First-principles data

| Formula | Symmetry | Case | Method | Cell volume per atom [Å³ per atom] |
|---|---|---|---|---|
| Zr2CoRhBi2 | Pm | - | DFT (r2SCAN) | 20.9 |
| Ba2K3NpO6 | C2/m, #12 | - | DFT (r2SCAN) | 19.2 |
| Al2N3Sc | I-4m2, #119 | at p = 5 GPa | DFT (PBEsol) | 11.4 |
| AuIr2Zr | P4/mmm, #123 | uniaxial strain ∥ [001]: +1% | PET-OMAD-S (machine-learned potential) | 15.9 |
| Pd9Au2Zn | P4/mmm | - | DFT (r2SCAN) | 15.2 |
| La8W2Te4SeS | C2/m | - | hybrid DFT (HSE06) | 31.6 |
| Ag2Zn2O3(O2) | C2 | - | r2SCAN+rVV10 | 13.0 |
| C17H18Br2N2O | C2/c | - | r2SCAN+rVV10 | 9.8 |
| CsMgBiPo3 | P21/m | - | r2SCAN+rVV10 | 41.9 |
| Ag3Al3Co2 | P4/mmm, #123 | at p = 7.5 GPa | DFT (PBEsol) | 13.3 |
| Bi1.917Fe0.083S3 | Pnma | random alloy | r2SCAN+rVV10 | 24.9 |
| C15H13Cl3N3NdO | P-1, #2 | - | r2SCAN+rVV10 | 11.2 |